Simulation summary

According to rVV10, ScCl in R-3m has a cell volume V (hexagonal axes, Z = 6) of 280.7 Å³.

At the PET-OMat-S (machine-learned potential) level, HfVSi2 in Pmn21 shows a cell volume V (Z = 2) of 121.1 Å³.

At the r²SCAN+rVV10 level, K4Re2OCl10 in I4/mmm shows a cell volume V (34 atoms) of 851.0 Å³.

At the PBE level, TiN in P63/mmc shows a cell volume V (4 atoms) of 39.74 Å³.

According to HSE06, CsNbCl6 in R-3 (remark: doubtful: two programs disagree under PBEsol) has a cell volume V (hexagonal axes) of 783.2 Å³ and a number of formula units Z of 3.

At the PET-MAD-S 1.6 (machine-learned potential) level, bcc Ba shows a cell volume V of 126.0 Å³, a number of atoms in the cell of 2 and a volume per atom of 62.98 Å³.

At the HSE06 level, ScInGa2O6 in Imm2 shows a cell volume V (40 atoms) of 450.0 Å³.

At the rVV10 level, Zr2SSe2Te in P3m1 shows a cell volume V (6 atoms) of 161.6 Å³ and a volume per atom of 26.93 Å³.

According to r²SCAN+D4, AuSe in C2/m has a cell volume V of 425.6 Å³ and a number of atoms in the cell of 16.

According to PBEsol, Hf5Sb3 in Pnma has a cell volume V of 683.5 Å³, a number of formula units Z of 4 and a volume per atom of 21.36 Å³.

At the r2SCAN level, ZnV2Se4 in I41/amd shows a cell volume V of 591.4 Å³ and a number of atoms in the cell of 28.

According to LDA, Na2Nb2Se3S in P3m1 has a cell volume V of 151.8 Å³ and a number of formula units Z of 1.

At the PET-OMat-S (machine-learned potential) level, FeNi3Si8 in Cmmm shows a cell volume V (24 atoms) of 313.9 Å³ and a volume per atom of 13.08 Å³.

At the PBE level, Si2Ge3C3 in R3m shows a cell volume V (hexagonal axes, Z = 3) of 338.4 Å³ and a volume per atom of 14.10 Å³.

According to r²SCAN+rVV10, Zn3MnCr8Te16 in R3m has a cell volume V (hexagonal axes) of 2207 Å³ and a number of formula units Z of 3.

At the optB88-vdW level, AgNbO3 in Pbcm shows a cell volume V of 496.0 Å³, a number of formula units Z of 8 and a volume per atom of 12.40 Å³.